First-principles data

formula & space group & method & computed band gap [eV] \\
\hline
La$_3$NS$_3$ & #62 & G0W0 with spin-orbit coupling & 2.34 \\
Re$_8$V & #139 & r²SCAN+SOC & 0.00 \\